Calculated properties

According to GGA-PBEsol, La₆Cu₃Ni (Amm2) has a volume of the unit cell of 496.5 Å³ and a number of atoms in the cell of 20.
According to MACE-MPA-0+D3(BJ) (machine-learned potential), ScCuHfSe₄ (Imma) has a unit cell volume of 630.3 Å³, a number of formula units Z of 4 and a volume per atom of 22.51 Å³.
At the PET-MAD-S 1.6 (machine-learned potential) level, ZnHg₃S₂Te₂ (R3m) shows a unit cell volume (hexagonal axes, 24 atoms) of 694.4 Å³.
At the GGA-PBEsol level, UIrAl (P-62m) shows a unit cell volume (Z = 3) of 163.3 Å³.
At the optB86b-vdW level, LaPtP (P6₃/mmc) shows a conventional cell volume of 125.8 Å³ and a number of atoms in the cell of 6.
At the DFT-LDA level, Ta₂NbRu (Fm-3m) shows a unit cell volume of 256.6 Å³ and a number of atoms in the cell of 16.
According to MACE-MPA-0 (machine-learned potential), Pt₅Au (Cmmm) has a volume of the unit cell (12 atoms) of 192.2 Å³ and a volume per atom of 16.02 Å³.
At the r2SCAN+D3(BJ) level, YLuAt₆ (Amm2) shows a cell volume V of 677.7 Å³ and a number of formula units Z of 2.
According to r²SCAN, Li₄IrH₅ (I4/m) has a cell volume (Z = 2) of 161.8 Å³ and a volume per atom of 8.090 Å³.
At the DFT-LDA level, KSb (P2₁/c) shows a unit cell volume of 561.8 Å³ and a number of atoms in the cell of 16.
At the SevenNet-l3i5 (machine-learned potential) level, CaLaPdZn2 (Imm2) shows a unit cell volume (Z = 2) of 230.5 Å³.
According to MEAM (force field), MnFeCo₂ (P4/mmm) has a unit cell volume of 46.08 Å³ and a number of atoms in the cell of 4.
At the BEEF-vdW level, MgTiCu₂Ga₂ (P-3m1) shows a unit cell volume of 94.03 Å³ and a number of atoms in the cell of 6.
According to vdW-DF-cx, MgHg3STe3 (Amm2) has a unit-cell volume of 504.4 Å³ and a number of formula units Z of 2.
At the r2SCAN+rVV10 level, RuPoBr₆ (P1) shows a unit-cell volume of 513.0 Å³ and a number of formula units Z of 2.
At the PET-MAD-S 1.6 (machine-learned potential) level, Ta₃Nb₃S₈ (Pm) shows a unit cell volume of 270.3 Å³, a number of formula units Z of 1 and a volume per atom of 19.30 Å³.
According to HSE, RuPtRhAl3 (Amm2) has a unit cell volume of 169.0 Å³ and a number of formula units Z of 2.
According to DFT-LDA, BaZnInGa2 (Imm2) has a cell volume V (Z = 2) of 222.6 Å³.
At the DFT-LDA level, Pb₂SeTe (R-3m) shows a conventional cell volume (hexagonal axes) of 364.2 Å³ and a number of formula units Z of 3.
At the PET-MAD-S 1.6 (machine-learned potential) level, cubic BaCl₂ shows a unit cell volume (Z = 4) of 395.4 Å³ and a volume per atom of 32.95 Å³.
At the GGA-PBE level, TaNbTe₈ (P422) shows a volume of the unit cell of 302.0 Å³, a number of formula units Z of 1 and a volume per atom of 30.20 Å³.
At the HSE06+D3 level, Na₃BP₂ (P2₁/c) shows a cell volume of 517.0 Å³ and a number of formula units Z of 4.
According to PET-OMAD-S (machine-learned potential), MgCo6Ge3Si3 (P-6m2) has a volume of the unit cell of 157.0 Å³ and a number of atoms in the cell of 13.
At the vdW-DF-C09 level, AlGaTe₅ (I-4) shows a cell volume (Z = 2) of 431.8 Å³ and a volume per atom of 30.85 Å³.
At the r²SCAN level, Fe₁₀Si (C2/m) shows a unit cell volume of 254.0 Å³, a number of formula units Z of 2 and a volume per atom of 11.54 Å³.
According to EAM (force field), Mg₆AgAl (I4/mmm) (remark: doubtful: it relaxed to a cell whose proportions differ from the given one's by over 8%) has a unit-cell volume (Z = 2) of 339.7 Å³ and a volume per atom of 21.23 Å³.
At the GGA-PBEsol level, MgHfN₂ (I-42d) shows a unit-cell volume of 223.0 Å³ and a number of formula units Z of 4.
At the HSEsol level, defect chalcopyrite ZnGa2Se4 (I-4) shows a cell volume V (Z = 2) of 329.0 Å³.
At the MACE-MPA-0+D3(BJ) (machine-learned potential) level, corundum-type In₂O₃ shows a volume of the unit cell (hexagonal axes, 30 atoms) of 390.1 Å³.
According to r²SCAN, HfTi₂As (Cmcm) has a unit cell volume (Z = 4) of 280.8 Å³ and a volume per atom of 17.55 Å³.
At the HSE level, Ag₇Cu (Fmmm) shows a cell volume of 546.3 Å³ and a number of formula units Z of 4.
At the r2SCAN+U+rVV10 level, Mn₃Br₈ (C2/m) shows a volume of the conventional unit cell of 600.8 Å³ and a number of atoms in the cell of 22.